Calculated properties

At the r2SCAN meta-GGA level, GaRu5Ta2B2 (P4/mbm, #127) shows a DOS at EF with SOC of 0.35 per eV per atom. According to r2SCAN+rVV10, VSe4I (C2/c) has a DOS at EF with SOC of 0.20 per eV per atom. According to r2SCAN meta-GGA, AuYSrSi3 (Fmmm, #69) has a DOS at EF with SOC of 0.41 per eV per atom. At the r2SCAN meta-GGA level, ZrScTe (P4/nmm, #129) shows a DOS at EF with SOC of 0.65 per eV per atom. According to r2SCAN meta-GGA, Sr2Pd3PtIn4 (P-4m2) has a DOS at EF with SOC of 0.48 per eV per atom. At the r2SCAN meta-GGA level, AlAu3Mg2La3 (Amm2, #38) shows a DOS at EF with SOC of 0.65 per eV per atom. According to r2SCAN meta-GGA, La4Ag2AuIn (R-3m) has a DOS at EF with SOC of 0.78 per eV per atom. According to r2SCAN+rVV10, GaKPo2 (I4/mcm, #140) has a DOS at EF with SOC of 0.013 per eV per atom. At the r2SCAN meta-GGA level, Ir2Ru3La8 (C2/m, #12) shows a DOS at EF with SOC of 0.34 per eV per atom and an atomization energy per atom with SOC of 5.18 eV per atom. At the r2SCAN meta-GGA level, In3Mn2Hf3 (P-62m, #189) shows a DOS at EF with SOC of 0.53 per eV per atom. According to r2SCAN meta-GGA, Sn2In2Ba3 (Immm, #71) has a DOS at EF with SOC of 0.35 per eV per atom. At the r2SCAN meta-GGA level, platinum digermanide (P2_1/c, #14) shows a DOS at EF with SOC of 0.41 per eV per atom.